DFT results

Crystal; Space group; Theory; Remark; Result
ScGe2SbTe5; P3m1, no. 156; rev-vdW-DF2; -; unit cell volume (9 atoms) 262.2 Å³
GaScO2; P-1, no. 2; r2SCAN meta-GGA; -; "unit cell volume 330.7 Å³; number of formula units Z 6"
YSbBr6; C2; HSE06+D3; -; unit cell volume (Z = 2) 528.8 Å³
MoTiY2O8; I-4, no. 82; AM05; -; unit cell volume (Z = 2) 287.8 Å³
Co3Hf; R-3m, no. 166; r2SCAN meta-GGA; -; "unit cell volume (hexagonal axes, 36 atoms) 469.4 Å³; volume per atom 13.04 Å³"
NbTaP2; P-6m2, no. 187; PET-OMat-S (machine-learned potential); -; "unit cell volume 64.29 Å³; number of formula units Z 1; volume per atom 16.07 Å³"
LuLiOF2; Cmcm, no. 63; r2SCAN meta-GGA; -; "unit cell volume 224.8 Å³; number of formula units Z 4; volume per atom 11.24 Å³"
HfSeTe; Pm; r²SCAN+D3(BJ); -; "unit cell volume 341.0 Å³; number of formula units Z 4"
fluorite IrO2; Fm-3m; DFT (PBEsol); doubtful; unit cell volume (12 atoms) 118.0 Å³
Al5S6; C2/m, no. 12; r2SCAN meta-GGA; -; "unit cell volume 380.9 Å³; number of formula units Z 2"
Ni2AuCu; P4/mmm; PET-OMat-S (machine-learned potential); -; "unit cell volume 51.12 Å³; number of atoms in the cell 4"
UGe3; Pm-3m, no. 221; r2SCAN meta-GGA; -; unit cell volume (4 atoms) 73.12 Å³